Simulation summary

When NiCu2Al6 (Immm) is calculated with DFT (r2SCAN), the ΔE_hull is 23 meV atom⁻¹, the cohesion energy is 4.08 eV per atom, the N(E_F) is 0.33 per eV per atom, the unrenormalized Sommerfeld coefficient γ_0 is 6.93 mJ/(mol K²) and the ρ is 4.14 g/cm^3.
When Ti2CrS6 (C2/m) is calculated with r2SCAN+rVV10, the 50 K vibrational entropy is 13.5 J/(mol K), the 100 K vibrational entropy is 55.8 J/(mol K), the 200 K vibrational entropy is 152.1 J/(mol K), the 298 K vibrational entropy is 226.8 J/(mol K), the 600 K vibrational entropy is 374.4 J/(mol K) and the 1000 K vibrational entropy is 486.9 J/(mol K).
We ran harmonic phonons (r2SCAN+U+rVV10, with PBEsol+U's Born charges) on vivianite-type Ni3(PO4)2·8H2O and found that its first phononic bandgap edge ratio f_upper/f_lower from r2SCAN+U (1 when there is no gap) is 1.11, its E_ZPE (r²SCAN+U) is 185.1 meV atom⁻¹, its S_vib (298 K, r2SCAN+U) is 414 J/(mol K) and its C_V at 298 K (harmonic, r²SCAN+U) is 459 J/(mol K).
We ran r2SCAN, harmonic on Ir3Ru (P63/mmc) and found that its ratio of upper to lower edge energy of the lowest-energy phonon gap with the r2SCAN meta-GGA (taken as 1 if gapless) is 1, its zero-point energy (ZPE) calculated with r2SCAN is 29.0 meV atom⁻¹ and its entropy of lattice vibrations at 298 K at the r2SCAN level is 134.8 J/(mol K).